formula & symmetry & theory & result \\
\hline
Pr2Cu2GeSn & P-6m2 & SevenNet-l3i5 (machine-learned potential) & cell volume 136.9 Å³; number of formula units Z 1; volume per atom 22.81 Å³ \\
rhombohedral Ag$_{7}$Cd$_{3}$Ga$_{9}$Te$_{20}$ & R3, #146 & r2SCAN+rVV10 & conventional cell volume (hexagonal axes, 117 atoms) 3443 Å³; volume per atom 29.43 Å³ \\
TiV2WN4 & P3m1 & r2SCAN+SOC & volume of the conventional unit cell (8 atoms) 73.84 Å³ \\
TiVO4 & Pmma & DFT-PBEsol & cell volume V (Z = 2) 131.3 Å³ \\